Calculated properties

- Zr2PI2 (P-3m1, no. 164): r2SCAN+rVV10 field gradient Vzz (I) 7.76 ×10²¹ V/m², field gradient's asymmetry (I) 0.00, quadrupole coupling size (I) 129 MHz, highest NQR line (I) 38.7 MHz
- Ca2Rh12Si7 (P-3, no. 147): r²SCAN field gradient Vzz (Ca) -0.59 ×10²¹ V/m², field gradient's asymmetry (Ca) 0.00, quadrupole coupling size (Ca) 0.579 MHz, highest NQR line (Ca) 0.124 MHz
- U2PH2S (P-3m1, no. 164): r²SCAN field gradient Vzz (S) 0.60 ×10²¹ V/m², field gradient's asymmetry (S) 0.00, quadrupole coupling size (S) 1.00 MHz, highest NQR line (S) 0.502 MHz
- BaRhIn4 (Pmma, no. 51): r²SCAN field gradient Vzz (Ba) -6.07 ×10²¹ V/m², field gradient's asymmetry (Ba) 0.57, quadrupole coupling size (Ba) 34.6 MHz, highest NQR line (Ba) 18.2 MHz, field gradient Vzz (Rh) -1.13 ×10²¹ V/m², field gradient's asymmetry (Rh) 0.99